{"formula": "CuAu-I ordered GaInAs2", "case": "[001] axis strained uniaxially by +1%", "xc": "r2SCAN", "⟨ε⊥⟩ [%]": -0.325}
{"formula": "TmMgSn", "sg": "I4/mmm", "xc": "r2SCAN", "CIE 1976 lightness": 74, "a* (CIELAB colour)": -4, "CIE b*": 2, "C* value in CIELAB color space": 4}
{"formula": "CdCl2", "sg": "R-3m", "xc": "r2SCAN+rVV10 and r2SCAN", "frequency ω of the strongest infrared-active mode [cm-1]": 158, "intensity of the strongest IR band [km/mol]": 305, "IR intensity summed over all modes [km/mol]": 365, "highest polar longitudinal optical phonon frequency [cm-1]": 239}
{"formula": "4H-SiC with an a-Lu0.7Ba0.3O1.35 overlayer", "xc": "r2SCAN with hybrid band edges", "remark": "a learned potential made the glass", "hole injection barrier [eV]": 1.847}
{"formula": "AlGaCdTe4", "sg": "I-4, tetragonal", "xc": "r2SCAN shifted to the HSE06 gap + spin-orbit coupling", "computed energy difference ΔE (absorption onset minus band gap) [eV]": 0.27, "E_onset (direct absorption, α = 10/μm) [eV]": 2.64, "direct contribution to the absorption coefficient at 589 nm [per μm]": 2.1, "ideal solar conversion efficiency of a 0.5 micron thick PV cell without phonon-assisted absorption [%]": 19.8}
{"formula": "Sr2P2S6", "sg": "P21/c", "case": "Cl on S's site, site 4e at 0.36 0.5 0.26", "xc": "HSE06", "charge-state transition level (+/−) referenced to the VBM [eV]": 2.11, "charge-state transition level (+/−) under the CBM [eV]": 2.17}
{"formula": "pyrite-type NiS2", "sg": "Pa-3", "case": "on the r2SCAN structure", "xc": "HSE06", "computed smallest valence-to-conduction band separation at the same k-point [eV]": 2.49}
{"formula": "SrNi4In", "sg": "F-43m", "xc": "r2SCAN", "shear modulus [GPa]": 41.0, "Young's modulus (Y) [GPa]": 110, "Poisson's ratio (μ)": 0.34, "mass density [g/cm³]": 8.02, "hydrostatic bulk modulus [GPa]": 113, "universal anisotropy factor AU": 0.11}
{"formula": "Pd4MgBa2Sb3", "sg": "P-4m2, tetragonal", "case": "neutral Pd vacancy defect (VPd) (site 1 of 3), 40-atom supercell, elemental reference states", "xc": "vdW-DF2", "remark": "doubtful: it includes the strain energy of another functional's geometry", "E_f [eV]": 0.55}
{"formula": "LaBaON", "sg": "Pca21, orthorhombic", "case": "300 K", "xc": "r2SCAN", "median group velocity vg of the heat carriers in the direction of maximum thermal conductivity [km s⁻¹]": 1.9, "median phonon scattering time for heat-carrying modes in the direction of best heat conduction [ps]": 8.4}
{"formula": "CdHg2S3", "sg": "Cmc21, orthorhombic", "xc": "r2SCAN + spin-orbit coupling", "remark": "The undoped crystal's own electrons and holes change the coefficient by 10 μV/K or more up to 10¹⁸ per cm³ at 600 K and up to 10¹⁹ at 900 K, and the second set's often at heavier doping and lower temperature too. Those values, of which some even have their sign reversed, hang on the gap, and on giving electrons and holes the same relaxation time. r2SCAN usually makes a gap too narrow. HSE06 gives these bands a gap of 1.02 eV", "σaa/τ at zero doping and T = 300 K [×10¹⁸ per Ω m s]": 0.00039, "σaa/τ at zero doping and T = 600 K [×10¹⁸ per Ω m s]": 0.068, "σaa/τ at zero doping and T = 900 K [×10¹⁸ per Ω m s]": 0.45, "intrinsic b-axis conductivity normalised by the relaxation time τ at 300 K [×10¹⁸ per Ω m s]": 0.00040, "intrinsic b-axis conductivity normalised by the relaxation time τ at 600 K [×10¹⁸ per Ω m s]": 0.069, "intrinsic b-axis conductivity normalised by the relaxation time τ at 900 K [×10¹⁸ per Ω m s]": 0.46}
{"formula": "face-centered cubic Au(111)/rhombohedral CaSnF6(11-20) junction, coincidence cell 2", "xc": "r2SCAN+rVV10", "remark": "this method failed a lab check: work of separation", "work of separation [J m⁻²]": 0.390}
{"formula": "BaSeS", "sg": "Cmcm, orthorhombic", "xc": "HSE06", "computed Eg [eV]": 1.84}
{"formula": "KSbH2Br8", "sg": "P-1, triclinic", "xc": "r2SCAN+rVV10", "energy spacing of the two uppermost valence bands [eV]": 0.02}
{"formula": "C18H15NO2", "sg": "P21, monoclinic", "case": "under an applied pressure of 1.5 GPa", "xc": "optB88-vdW", "effective mass of electrons [m_e]": 2.15}
{"formula": "Ce2CsS4", "sg": "Pnma, orthorhombic", "xc": "r2SCAN+rVV10", "net magnetization [μB per atom]": 0.00}